{"formula": "tetragonal KAgFeTe2", "sg": "#119", "xc": "r2SCAN+rVV10", "density [g/cm³]": 5.35, "energy above competing phases [meV/atom]": 83, "cohesive energy [eV/atom]": 3.22}
{"formula": "triclinic PbP2O6", "sg": "#2", "xc": "r2SCAN+rVV10", "density [g/cm³]": 4.86, "energy above competing phases [meV/atom]": 33, "cohesive energy [eV/atom]": 5.22, "expt.": "PbP2O6 (amorphous): density = 5 g/cm³ (melt-quenched glass)"}